First-principles data

## tetragonal Zn₅Ag₂Pd (space group I4/mmm)
r²SCAN results
bulk modulus: 118 GPa

## rhombohedral Au₂Pt₇Sr₃ (space group R3̄m)
r²SCAN results
bulk modulus: 138 GPa

## CH5PO3N2 (space group P-1)
r2SCAN+rVV10 results
bulk modulus: 26 GPa

## VW (space group Cmmm)
r²SCAN results
bulk modulus: 256 GPa

## Y2In3Ge3 (space group Pmmm)
r²SCAN results
bulk modulus: 70 GPa

## rhombohedral Sn₁₀In₃Zn₃Ni₈ (space group R3m)
r²SCAN results
bulk modulus: 99 GPa

## Y2WO6 (space group P2/c)
r²SCAN results
bulk modulus: 165 GPa

## Ba2La2InGa3Al4 (space group I4mm)
r²SCAN results
bulk modulus: 31 GPa

## hexagonal Cd₅Rb (space group P6/mmm)
PET-MAD-S 1.6 (machine-learned potential) results
bulk modulus: 31 GPa

## Sn5AsSe4 (space group I4/m)
r2SCAN+rVV10 results
bulk modulus: 57 GPa

## Zn2TeS (space group I-42d)
r²SCAN results
bulk modulus: 62 GPa

## tetragonal RuMo₃V₄ (space group P4/mmm)
r²SCAN results
bulk modulus: 249 GPa

## BaZnF4 (space group Cmc21)
revTPSS, Reuss's bound, as under hydrostatic pressure results
bulk modulus: 53 GPa

## hexagonal Y₃Ge₃Si₂ (space group P6̄2m)
r²SCAN results
bulk modulus: 80 GPa

## orthorhombic SnHfGeS₄ (space group Pnma)
r2SCAN+rVV10 results
bulk modulus: 38 GPa

## cubic ZrC
LDA results
bulk modulus: 247 GPa
expt.: bulk modulus 223 GPa (rock salt, single crystal, from measured single-crystal elastic constants)

## orthorhombic NH₄Cd₂ClF₄ (space group Pmmn)
r²SCAN results
bulk modulus: 55 GPa

## NbPt6Sn (space group P4/mmm)
MACE-MPA-0 (machine-learned potential) results
bulk modulus: 211 GPa

## trigonal Ni₄Cu₃Ge₂ (space group P3̄m1)
MACE-MPA-0 (machine-learned potential) results
bulk modulus: 162 GPa

## rhombohedral RbUO₁₁N₃ (space group R3̄c)
r²SCAN results
bulk modulus: 13 GPa

## tetragonal Pd₉Cr₂Mg (space group I4/mmm)
PET-OMat-S (machine-learned potential) results
remark: not the ground state
bulk modulus: 106 GPa

## atacamite-type Cd₂O₃H₃Cl
r²SCAN results
bulk modulus: 36 GPa

## trigonal PtBiSrO₆ (space group P312)
r²SCAN results
bulk modulus: 93 GPa

## tetragonal AlGaCo₂ (space group P4/mmm)
r²SCAN results
bulk modulus: 176 GPa